We ran LDA on Cu2SnS3 (dicopper tin trisulfide) [Imm2] and found that its unit cell volume (Z = 2) is 228.1 Å³.
We ran r²SCAN on Hf3S [Cmcm] and found that its unit cell volume is 301.3 Å³ and its number of formula units Z is 4.
When TiNb4 [I4/m] is calculated with PET-OMat-S (machine-learned potential), the unit cell volume is 180.9 Å³ and the number of atoms in the cell is 10.
When AgF3 (silver trifluoride) [R-3c] is calculated with HSE06, the unit cell volume (hexagonal axes) is 366.7 Å³ and the number of formula units Z is 6.
We ran PBEsol on Mg2HfGeO6 [R3] and found that its unit cell volume (hexagonal axes, 30 atoms) is 315.4 Å³.
We ran r²SCAN on YbB6 (ytterbium hexaboride) [Pm-3m] and found that its unit cell volume (7 atoms) is 69.41 Å³ and its volume per atom is 9.916 Å³.
When LaPd2GeSi [I4mm] is calculated with r²SCAN, the unit cell volume (Z = 2) is 188.6 Å³.
When BaMo2O6 [P4/m] is calculated with r²SCAN, the unit cell volume (45 atoms) is 595.4 Å³ and the volume per atom is 13.23 Å³.
We ran r2SCAN+rVV10 on Cu2HgIn2S5 [Cm] and found that its unit cell volume is 436.5 Å³ and its number of atoms in the cell is 20.
We ran r²SCAN on Ti4CoSe8 [C2/m] and found that its unit cell volume (Z = 2) is 531.7 Å³.
When Ag4TeSe5 [P1] is calculated with r²SCAN, the unit cell volume is 256.4 Å³ and the number of formula units Z is 1.
We ran AM05 on Ga4As2PSb [I-4] and found that its unit cell volume is 375.3 Å³ and its number of formula units Z is 2.
When BaSrPI [R3m] is calculated with r²SCAN, the unit cell volume (hexagonal axes) is 452.5 Å³ and the number of formula units Z is 3.
When kagome FeSn [P6/mmm] is calculated with r²SCAN, the unit cell volume is 110.2 Å³ and the number of atoms in the cell is 6.
We ran r2SCAN+rVV10 on BaAu2S2 [I41/amd] and found that its unit cell volume is 526.0 Å³ and its number of atoms in the cell is 20.
We ran PET-OMat-S (machine-learned potential) on Al5BN3P3 [Cm] and found that its unit cell volume (Z = 2) is 338.9 Å³.